LaRhPF in P4/nmm was studied in r²SCAN, where its cell volume V (8 atoms) equals 135.0 Å³.
Within DFT-LDA, intermetallic Ca4In in I4/m is found to have a conventional cell volume of 340.2 Å³ and a number of formula units Z of 2.